{"compound": "Ba3Te2O9", "space_group": "P63/mmc", "system": "gap: HSE06", "method": "the Bethe-Salpeter equation (on r²SCAN's bands)", "BSE binding energy of the lowest singlet exciton [eV]": 0.828, "first bright exciton energy above S_1 [meV]": 569, "energy of the first non-dark singlet exciton relative to the lowest singlet [meV]": 205, "total oscillator strength of the first bright excitonic transition [per nm³]": 1.23, "polarization-maximized oscillator strength of the lowest bright excitonic transition [per nm³]": 3.7, "singlet–triplet exchange splitting of the lowest exciton [meV]": 231.3}
{"compound": "InSr2Li3O4", "space_group": "R3m", "system": "gap: G0W0", "method": "the Bethe-Salpeter equation (on r²SCAN's bands)", "BSE binding energy of the lowest singlet exciton [eV]": 0.389, "energy of the first bright exciton relative to the lowest singlet [meV]": 0.000, "energy of the first non-dark singlet exciton relative to the lowest singlet [meV]": 0.000, "total oscillator strength of the first bright excitonic transition [per nm³]": 4.09, "polarization-maximized oscillator strength of the lowest bright excitonic transition [per nm³]": 6.1, "singlet–triplet exchange splitting of the lowest exciton [meV]": 191.9}
{"compound": "Ga3CoNa4O8", "space_group": "R-3m", "method": "the Bethe-Salpeter equation (on r²SCAN's bands)", "BSE binding energy of the lowest singlet exciton [eV]": 2.740, "singlet–triplet exchange splitting of the lowest exciton [meV]": 732.4}
{"compound": "scheelite-type zirconium germanate", "method": "the Bethe-Salpeter equation (on r²SCAN's bands)", "BSE binding energy of the lowest singlet exciton [eV]": 0.701, "singlet–triplet exchange splitting of the lowest exciton [meV]": 91.2, "polarization-maximized oscillator strength of the lowest bright excitonic transition [per nm³]": 2.5, "total oscillator strength of the first bright excitonic transition [per nm³]": 1.693, "energy of the first non-dark singlet exciton relative to the lowest singlet [meV]": 0.000, "first bright exciton energy above S_1 [meV]": 0.000}
{"compound": "BeLi2Cl4", "space_group": "Pnma", "method": "the Bethe-Salpeter equation (on r²SCAN's bands)", "BSE binding energy of the lowest singlet exciton [eV]": 0.944, "first bright exciton energy above S_1 [meV]": 65, "energy of the first non-dark singlet exciton relative to the lowest singlet [meV]": 65, "total oscillator strength of the first bright excitonic transition [per nm³]": 4.92, "polarization-maximized oscillator strength of the lowest bright excitonic transition [per nm³]": 14.7, "singlet–triplet exchange splitting of the lowest exciton [meV]": 244.3}